First-principles data

compound; space group; theory; result
Ga2InCo; Cmcm; DFT-r2SCAN; "mean net atomic charge of Co from Bader analysis -0.56 e; mean net atomic charge of In from Bader analysis 0.43 e; mean net atomic charge of Ga from Bader analysis 0.07 e"
BeFeSi; I4mm; DFT-r2SCAN; "mean net atomic charge of Fe from Bader analysis -1.29 e; mean net atomic charge of Be from Bader analysis 1.58 e; mean net atomic charge of Si from Bader analysis -0.29 e"
Fe2NdBaO5; P4/mmm; r2SCAN+U; "mean net atomic charge of Ba from Bader analysis 1.57 e; mean net atomic charge of Nd from Bader analysis 2.17 e; mean net atomic charge of Fe from Bader analysis 1.59 e; mean net atomic charge of O from Bader analysis -1.38 e"
VPd2Se6; C2/m; r2SCAN+rVV10; "mean net atomic charge of Pd from Bader analysis 0.29 e; mean net atomic charge of V from Bader analysis 1.41 e; mean net atomic charge of Se from Bader analysis -0.33 e"